Calculations on a CdAg₂SiTe₃S(221) slab [Cm, #8] with r2SCAN+rVV10 yield a surface energy of 0.4 J/m².
Calculations on a Ho₃LaS₆(301̄) slab [P2₁/m, #11] with r2SCAN yield a surface energy of 0.6 J/m².
With r2SCAN, we obtain for a cesium selenide(102) slab [Pnma, #62] a surface energy of 0.2 J/m².
With r2SCAN+rVV10, we obtain for an ordered Hg₀.₅Zn₀.₅S(011̄5) slab [R3m, #160] (remark: may be polar) a surface energy of 0.6 J/m².